{"compound": "Tl3As2F9", "space_group": "P-3m1", "method": "r2SCAN meta-GGA", "CBM effective mass [m_e]": 0.94}
{"compound": "K2UW2O10", "space_group": "Pnma", "method": "r2SCAN meta-GGA", "CBM effective mass [m_e]": 11.00}
{"compound": "PbB2S4", "space_group": "Cccm", "method": "r2SCAN meta-GGA", "CBM effective mass [m_e]": 1.00}
{"compound": "Ga7As6N", "space_group": "I-4m2", "method": "r2SCAN meta-GGA", "CBM effective mass [m_e]": 0.05}
{"compound": "LaV3O9", "space_group": "C2221", "method": "r2SCAN meta-GGA", "CBM effective mass [m_e]": 5.30}
{"compound": "silicon dioxide (SiO2)", "space_group": "P-1", "method": "r2SCAN meta-GGA", "CBM effective mass [m_e]": 0.67, "experiment": "SiO2 (amorphous): electron mass = 0.5 m_e (film, tunnelling effective mass, thermally grown thin oxide, Fowler-Nordheim tunnelling)"}
{"compound": "Na2Cd3(P2O7)2", "space_group": "P-1", "method": "r2SCAN meta-GGA", "CBM effective mass [m_e]": 0.48}
{"compound": "antifluorite dirubidium oxide", "space_group": "Fm-3m", "method": "r2SCAN+rVV10", "CBM effective mass [m_e]": 0.37}
{"compound": "ZrGeTeSe3", "space_group": "Cmc21", "method": "r2SCAN+rVV10", "CBM effective mass [m_e]": 0.75}
{"compound": "NaOH·4H2O", "space_group": "P212121", "method": "r2SCAN+rVV10", "CBM effective mass [m_e]": 0.53}
{"compound": "K4Ag3AuZr2S8", "space_group": "C2", "system": "+1.6% uniaxial strain along [001]", "method": "HSE06 hybrid DFT", "CBM effective mass [m_e]": 0.39}
{"compound": "KSn2(PO4)3", "space_group": "R-3c", "method": "r2SCAN meta-GGA", "CBM effective mass [m_e]": 0.44}
{"compound": "Lu5SbTeO12", "space_group": "P1", "method": "SOGGA11", "CBM effective mass [m_e]": 2.44}
{"compound": "SrBi2HfO6", "space_group": "R3", "method": "r2SCAN meta-GGA", "CBM effective mass [m_e]": 1.00}
{"compound": "In2C3N6", "space_group": "R32", "method": "HSE06 hybrid DFT", "CBM effective mass [m_e]": 1.10}
{"compound": "Al3RhS6", "space_group": "R-3", "method": "r2SCAN meta-GGA", "CBM effective mass [m_e]": 0.81}
{"compound": "NaBi(CO3)2", "space_group": "C2/c", "method": "r2SCAN meta-GGA", "CBM effective mass [m_e]": 2.70}
{"compound": "kamchatkite KCu3O(SO4)2Cl", "space_group": "Pnma", "method": "r2SCAN meta-GGA", "CBM effective mass [m_e]": 10.00}
{"compound": "LuRhF6", "space_group": "R-3", "method": "r2SCAN meta-GGA", "remark": "doubtful", "CBM effective mass [m_e]": 1.92}
{"compound": "Rb2SeI2Br4", "space_group": "I4/m", "method": "r2SCAN+rVV10", "CBM effective mass [m_e]": 0.35}
{"compound": "TlCdO(PO4)", "space_group": "C2/c", "method": "r2SCAN meta-GGA", "CBM effective mass [m_e]": 0.36}
{"compound": "Li2AlGaTe4", "space_group": "Pc", "method": "DFT (PBEsol)", "remark": "doubtful", "CBM effective mass [m_e]": 0.48}
{"compound": "Rb2PoTe3O12", "space_group": "R-3m", "method": "r2SCAN meta-GGA", "CBM effective mass [m_e]": 0.81}
{"compound": "Fr2InGaI6", "space_group": "Fm-3m", "method": "r2SCAN+rVV10", "CBM effective mass [m_e]": 0.19}
{"compound": "Li3Ca2IrO6", "space_group": "C2/m", "method": "r2SCAN meta-GGA", "CBM effective mass [m_e]": 8.40}
{"compound": "Mg2AlPaS6", "space_group": "R3", "method": "r2SCAN meta-GGA", "CBM effective mass [m_e]": 3.20}
{"compound": "C26H30O10", "space_group": "P-1", "method": "r2SCAN+rVV10", "CBM effective mass [m_e]": 5.90}
{"compound": "AsInPbCl6", "space_group": "P312", "method": "r2SCAN meta-GGA", "remark": "doubtful", "CBM effective mass [m_e]": 0.78}
{"compound": "BiAl2BO6", "space_group": "C2/c", "method": "r2SCAN meta-GGA", "CBM effective mass [m_e]": 2.00}
{"compound": "PbAs2O6", "space_group": "P-31m", "method": "r2SCAN+rVV10", "CBM effective mass [m_e]": 0.39}
{"compound": "Al4ZrGeS10", "space_group": "Amm2", "method": "GLLB-SC", "remark": "doubtful", "CBM effective mass [m_e]": 1.07}
{"compound": "BiMoN3", "space_group": "Pmc21", "method": "r2SCAN-L", "remark": "doubtful", "CBM effective mass [m_e]": 1.15}